Calculated properties

Q: What does r²SCAN+U give for ErY₁₅Ni₁₅ThO₅₆ (R3̄m)?
A: The cell volume V (hexagonal axes) is 2904 Å³ and the number of atoms in the cell is 264.